Compound & Space group & System & Theory & Remark & Total magnetization of the cell [μB] & max. atomic spin moment ms [μB] \\
\hline
GeSb2Te4 & R3m & antimony-site vanadium (site 2 of 2), 1 out of 8 & rVV10 & doubtful: the moment doesn't fit the electron count, so bands are partly filled on this k-mesh & 2.151 & 2.247 \\
CaGe3S4 & Pm & germanium-site aluminum (AlGe) (site 1 of 3), Al doping level: 8.33% & HSE & doubtful & 0.000 & 0.000 \\
Mg3Cd3S2Se4 & P3m1 & Al substituting for Cd (next to 3 S and 1 Se), 1 in 12 & r²SCAN & doubtful: the moment doesn't fit the electron count, so bands are partly filled on this k-mesh & 0.778 & 0.045 \\
Sc3In2Al3N8 & P3m1 & neutral In vacancy (site 1 of 2), 48-atom cell & r²SCAN+rVV10 & - & 2.978 & 0.733 \\